Simulation summary

* Rb2BaNb2O7 (rubidium barium niobium oxide) (space group C2/m): r2SCAN density 5.41 g/cm3, E_compound − E_competing phases -31 meV/atom, cohesive energy 5.86 eV atom⁻¹
* Y2ScNi2Bi5 intermetallic (space group P-4m2): r²SCAN+rVV10 average volume per atom 24.6 Å³ per atom
* amorphous Zr39Cu33Ti28 alloy (at.%): r2SCAN (remark: a learned potential made the glass; some cells are partly ordered; this method failed its lab check) total thermal conductivity at 300 K 5.02 W m⁻¹ K⁻¹, thermal conductivity (electronic, 300 K) 4.38 W m⁻¹ K⁻¹, vibrational thermal conductivity at 300 K 0.64 W m⁻¹ K⁻¹
* CsHSeO4 (space group P21/c): r2SCAN energy separation between the two highest valence bands 0.00 eV
* MnSn3(PO4)4 (space group Pm): r²SCAN+U maximum local spin magnetic moment μ_spin within a sphere 4.22 μ_B
* crawfordite (Na3Sr(CO3)(PO4)): r2SCAN enthalpy of formation -2.40 eV atom⁻¹
* Zr3Cu4 (space group I4/mmm): r2SCAN unscreened free-carrier plasma energy ħω_p 3.92 eV, minimum unscreened ħω_p over polarizations 2.67 eV, lowest volume plasmon energy E_p 14.43 eV, solar energy absorption of an opaque layer 44 %, T_vis of a 10 nm film 18 %, hyperbolic bandwidth 0.00 eV
* MgCd4S5 (magnesium cadmium sulfide) (space group R3m), (11-20) biaxial strain, ε = -2.4%: r2SCAN (remark: without LO-TO splitting) highest phonon wavenumber at q = 0 (without LO–TO splitting) 382 1/cm
* LiZrRuSb (lithium zirconium ruthenium antimonide) (space group F-43m): HSE06 calculated E_gap 1.90 eV
* Y2Co3Ge (yttrium cobalt germanide) (space group P63/mmc): r2SCAN mean Bader charge on yttrium atoms 1.50 e, mean Bader charge on cobalt atoms -0.61 e, mean Bader charge on germanium atoms -1.16 e
* C11H12N2OS (space group P-1): r²SCAN+rVV10 magnitude of the S quadrupole coupling constant 29.8 MHz, highest ν_NQR(S) 16.4 MHz
* LaAuAl intermetallic (space group C2/m): r2SCAN electronic density of states near the Fermi level (within about 0.2 eV) 0.565 states/eV per atom, direction-averaged Drude plasma frequency 3.133 eV, mean ρ_0 × λ over crystal directions 23.70 10⁻¹⁶ Ω m²
* U4Al7Si5 (uranium aluminum silicide) (space group I4/mmm), (101) surface plane, top layer 2 Al, then 2 U: r2SCAN vacuum work function 3.06 eV
* Ag2CuSiSSe3 (space group Cm): r2SCAN average nearest-neighbor distance at the 4-coordinate Cu site 2.385 Å
* Ti3Pt2Ga intermetallic (space group P4/mmm): optB88-vdW lowest zone-centre optic mode frequency (negative when imaginary) 60.31 1/cm
* C7H14ClN10O6Sm (space group P-1): r²SCAN+rVV10 number of electrons in occupied 2p states per N atom 3.4, barycentre of the filled part of the N 2p band referenced to the valence band edge E_v -4.77 eV, number of electrons in occupied 1s states per H atom 0.6, barycentre of the filled part of the H 1s band referenced to the valence band edge E_v -6.17 eV, number of electrons in occupied 3p states per Cl atom 5.6, barycentre of the filled part of the Cl 3p band referenced to the valence band edge E_v -1.54 eV
* MgAlCrS4 (magnesium aluminum chromium sulfide) (space group Imma): r2SCAN relative change in magnetic moment per unit volumetric strain, (dM/M)/(dV/V) 0.36, bulk modulus −V(∂P/∂V) 90.9 GPa
* AcCoPaO5 (space group C2/c): r²SCAN+U electron effective mass along the c axis 7.1 m0, electron effective mass along b 17 m0, electron effective mass perpendicular to the bc plane 29 m0
* BiN2F3 (space group P21/m): r²SCAN+rVV10 elastic modulus c44 1.7 GPa, elastic modulus c55 6.4 GPa, elastic modulus c66 1.5 GPa, elastic modulus c15 2.5 GPa, elastic modulus c25 -1.1 GPa, elastic modulus c35 -1.8 GPa
* Nb2NiSe6 (niobium nickel selenide) (space group C2/m): r²SCAN+rVV10 enthalpy of formation -0.79 eV atom⁻¹
* Mg4B6O12S (space group I-43m), (321) surface plane: r2SCAN (remark: may be polar) surface energy per unit area 1.37 J/m2
* Ba4InBi4 intermetallic (space group P42/nmc): r²SCAN+rVV10 electronic DOS at the Fermi energy 0.53 per eV per atom
* U2Cu2In intermetallic (space group P4/mbm): PBEsol (remark: not the ground state) enthalpy of formation 0.35 eV atom⁻¹
* Sr3YO (strontium yttrium oxide) (space group Pm-3m): optB88-vdW electronic density of states near the Fermi level (within about 0.2 eV) 1.077 states/eV per atom